First-principles data

[r²SCAN+rVV10] orthorhombic PdTe4 [Pmna]: elastic modulus c11 = 86.3 GPa, elastic modulus c12 = 26.4 GPa, elastic modulus c22 = 44.5 GPa, elastic modulus c23 = 28.6 GPa
[PET-OMAD-S (machine-learned potential)] tetragonal ScPt5In2 [I4/mmm], +0.75% biaxial strain parallel to (001): ΔE vs. the undeformed cell = 1.160 meV atom⁻¹, average of the two in-plane principal stresses (tension taken as positive) = 1.374 GPa
[SevenNet-0+D3(BJ) (machine-learned potential)] cubic Be4IrIn [F-43m] (remark: without LO-TO splitting): highest Γ-point phonon frequency = 735 cm^-1
[r²SCAN] tetragonal Pd8In2Te [P4/mmm]: D(EF) with spin-orbit interaction = 0.27 per eV per atom
[r²SCAN+rVV10] trigonal SbTe [P-3m1]: magnetic moment per atom = 0.0 μB per atom
[HSE06] SrNiPN [P4/nmm]: theoretical VBM–CBM gap = 0.0 eV
[r²SCAN] rhombohedral CaEuNCl [R3m]: splitting between the top valence band and the next same-spin band = 0.00 eV, magnitude of the VBM offset between spin channels = 2.31 eV
[HSE06] trigonal ordered GaP0.25Sb0.75 [P3m1], constrained to the In4PSb3 lattice: theoretical VBM–CBM gap = 0.0 eV
[r²SCAN] tetragonal YIrPdGe2 [I-4m2]: Drude plasma frequency = 3.42 eV, RMS Fermi velocity = 4.29 ×10⁵ m/s, ρ0 × λ = 19.7 ×10⁻¹⁶ Ω m², minimum plasma frequency = 3.20 eV, maximum Drude plasma frequency = 3.83 eV, ρλ product along the best axis = 17.6 ×10⁻¹⁶ Ω m²
[r²SCAN+rVV10 with HSE06 band edges] monolayer GaS on Ru(11-20) (remark: this method failed a lab check: a barrier's change between two contacts, against spectra): n-SBH = 0.896 eV, p-SBH = 2.38 eV
[r²SCAN+rVV10] orthorhombic Rb2Pa2S5 [Cmce]: E_hull = 0.0 meV atom⁻¹, crystal binding energy relative to isolated atoms = 5.26 eV/atom, ρ_calc = 5.67 g/cc, SOC-corrected formation energy = -1.849 eV/atom
[r²SCAN] rhombohedral Ba4MgIr3O12 [R-3m], 193Ir Mössbauer spectrum: average Mössbauer isomer shift (IS) referenced to iridium metal = -0.31 mm/s